DFT results

Compound	Symmetry	Theory	Result
In<sub>3</sub>AlAsSb<sub>3</sub>	Cm	HSE06	unit cell volume 507.9 Å³; number of formula units Z 2
orthorhombic Cu2GeSe3	Imm2	PET-OMAD-S (machine-learned potential)	unit cell volume 253.6 Å³; number of atoms in the cell 12
Pb<sub>3</sub>Nb<sub>4</sub>Te	P4/nmm	r2SCAN+rVV10	volume of the conventional unit cell 385.0 Å³; number of formula units Z 2
FeCu<sub>2</sub>Br<sub>4</sub>	I-42m	BEEF-vdW	volume of the unit cell 387.0 Å³; number of formula units Z 2